Li2SeO4·H2O (P21) by GGA-PBE → volume of the conventional unit cell (Z = 2) 237.8 Å³, volume per atom 11.89 Å³
GaInBN3 (No. 156) by DFT-LDA → volume of the conventional unit cell 63.18 Å³, number of formula units Z 1
MgHg4Se2Te3 (No. 119) by N12 → volume of the conventional unit cell 651.4 Å³, number of formula units Z 2
Ag4AlGa3Te8 (No. 5) by SevenNet-l3i5 (machine-learned potential) → volume of the conventional unit cell 1014 Å³, number of formula units Z 2
Y2Cu2Ge (Cmmm) by BEEF-vdW → volume of the conventional unit cell 200.9 Å³, number of atoms in the cell 10
NbNiPt (No. 15) by HSE06 hybrid DFT → volume of the conventional unit cell (12 atoms) 171.3 Å³
Ag4Zn7In4GeTe16 (No. 82) by HSEsol → volume of the conventional unit cell (64 atoms) 1974 Å³, volume per atom 30.85 Å³
YAlInN3 (No. 156) by GGA-PBEsol → volume of the conventional unit cell 70.42 Å³, number of formula units Z 1, volume per atom 11.74 Å³
La3SnSb4S12 (No. 1) by r2SCAN+rVV10 → volume of the conventional unit cell 496.6 Å³, number of atoms in the cell 20
Ba2ZrMnO6 (No. 225) by PBE+U → volume of the conventional unit cell (Z = 4) 541.2 Å³
InB3N3P (No. 25) by MACE-MPA-0+D3(BJ) (machine-learned potential) → volume of the conventional unit cell (Z = 1) 100.2 Å³
LiNbO3-type ZnTiO3 (No. 161) by r2SCAN meta-GGA → volume of the conventional unit cell (hexagonal axes, Z = 6) 308.8 Å³, volume per atom 10.29 Å³
Rb2KPdCl5F (No. 8) by r2SCAN meta-GGA → volume of the conventional unit cell (20 atoms) 547.0 Å³
LiAlO2 (No. 92) by GGA-PBEsol → volume of the conventional unit cell (16 atoms) 167.3 Å³
Li2BiSbSe4 (P2/m) by HSE06 hybrid DFT → volume of the conventional unit cell (8 atoms) 187.9 Å³
L12 Al3Y by TM → volume of the conventional unit cell 75.05 Å³, number of atoms in the cell 4, volume per atom 18.76 Å³